Computed values

When Sc₃Bi₂Se (space group P3̄m1) is calculated with r2SCAN with the coupling to phonons, the Sommerfeld coefficient γ in r2SCAN is 6.46 mJ/(mol K²). We ran r2SCAN with the coupling to phonons on Mo2Tc (space group I4/mmm) and found that its Sommerfeld coefficient γ in r2SCAN is 13.11 mJ/(mol K²).